## tetragonal barium calcium tungstate (I4/m, tetragonal), conduction electrons
r²SCAN+SOC results
peak relaxation-time-normalized power factor at 300 K: 15 ×10¹⁰ W/(m K² s)
peak relaxation-time-normalized power factor at 600 K: 40 ×10¹⁰ W/(m K² s)
peak relaxation-time-normalized power factor at 900 K: 57 ×10¹⁰ W/(m K² s)